DFT results

| compound | symmetry | method | result |
|---|---|---|---|
| SrMgP2O7 (strontium magnesium diphosphate) | C2, No. 5 | SevenNet-0+D3(BJ) (machine-learned potential) | volume of the conventional unit cell (22 atoms) 269.9 Å³ |
| L10 FeNi | P4/mmm, No. 123 | EAM (force field) | conventional cell volume 20.64 Å³; number of formula units Z 1 |
| tetragonal Pb2CsBr5 | - | BLYP | cell volume V (Z = 4) 1334 Å³ |
| Al2SiGeTe6 | Cm, No. 8 | optB86b-vdW | volume of the unit cell 591.4 Å³; number of formula units Z 2; volume per atom 29.57 Å³ |
| HgAg2GeSe4 | I-42m, No. 121 | r²SCAN+rVV10 | volume of the conventional unit cell 418.7 Å³; number of atoms in the cell 16; volume per atom 26.17 Å³ |
| Pd32Fe31P | I4/mmm, No. 139 | r²SCAN | cell volume V 1755 Å³; number of atoms in the cell 128; volume per atom 13.71 Å³ |
| SbAl3N2P2 | P3m1, No. 156 | PBEsol | unit cell volume 123.6 Å³; number of atoms in the cell 8; volume per atom 15.45 Å³ |
| WMgYLiN4 | Pc, No. 7 | r²SCAN | volume of the conventional unit cell 220.5 Å³; number of atoms in the cell 16; volume per atom 13.78 Å³ |